Calculated properties

intermetallic Cr4RhPd in F-43m by r2SCAN → electron occupation of the 3d subshell per chromium atom 5.0, barycentre of the filled part of the Cr 3d band referenced to the Fermi energy -2.35 eV, electron occupation of the 4d subshell per rhodium atom 8.3, barycentre of the filled part of the Rh 4d band referenced to the Fermi energy -2.53 eV, electron occupation of the 4d subshell per palladium atom 9.2, barycentre of the filled part of the Pd 4d band referenced to the Fermi energy -3.31 eV
α-Al (100) grown on tetragonal FeGa3 (001) by r2SCAN+rVV10 → minimum distance across the interface d_min 2.41 angstrom, interface dipole -0.04 eV
SrO in P63/mmc by r2SCAN → distance to the convex hull 37 meV per atom, cohesive energy per atom 5.26 eV/atom, theoretical density 5.03 g cm⁻³ [experimental value: SrO (cubic, Fm-3m): density 5.05 g/cm³; SrO (rock salt, Fm-3m): cohesive energy 5.199 eV per atom]
P6Sb4Se18 in P2_1/c, bromine-on-selenium substitution, crystallographic site 4e, x/a = 0.43, y/b = 0.14, z/c = 0.38 by HSE06 → (1+/1−) defect level above the top of the valence band 1.35 eV, (1+/1−) defect level below the bottom of the conduction band 0.72 eV
intermetallic Pt3NiCuAl7 in Amm2, neutral aluminum vacancy (site 3 of 5), 24-atom cell, chemical potentials of the pure elements by HSE06 (remark: doubtful: it includes the strain energy of another functional's geometry) → E_form 3.38 eV
HNSi in Pca2_1 by r2SCAN+rVV10 → theoretical density 2.16 g cm⁻³, cohesive energy per atom 4.75 eV/atom
La4PtGa3 in Pmm2 by r2SCAN → imaginary part of the interband dielectric function at 3 eV 9.4, imaginary part of the interband dielectric function at 5 eV 7.6
MnGaSn in I4mm, +0.5% biaxial strain in the (001) plane by HISS → electronic DOS in a window of about ±0.4 eV centered on the Fermi energy 0.362 states/eV per atom, largest atomic spin magnetic moment 4.589 μB
ordered Ba0.8Ca0.2Se in R-3m by PBEsol → volume per atom 33.0 Å³ per atom
Ba4CGaN5 in P2_1/c by r2SCAN shifted to the HSE06 gap → computed offset of the absorption onset above the band gap 0.24 eV, direct absorption onset at α = 10 μm⁻¹ 3.35 eV, α at 589 nm (direct transitions only) 0.00 per μm, photovoltaic efficiency limit of a 0.5 μm film from direct optical transitions 7.2 %
intermetallic LaNiAu2 in Cmcm by r2SCAN (remark: metallic, and in good metals electrons carry most of the heat) → B/G ratio 3.09, longitudinal sound velocity 3.57 km/s, shear wave velocity 1.70 km/s, Debye-averaged speed of sound 1.91 km/s, Debye temperature (Θ_D) 210 K, minimum lattice thermal conductivity κ_min 0.53 W/m·K
calcium cobalt germanide (Ca2Co5Ge4) in Fmmm by r2SCAN → Ca 3d PDOS at E_F (states/eV/Ca atom) 0.22, Co 3d PDOS at E_F (states/eV/Co atom) 0.37, Ge 4s PDOS at E_F (states/eV/Ge atom) 0.024, Ge 4p PDOS at E_F (states/eV/Ge atom) 0.19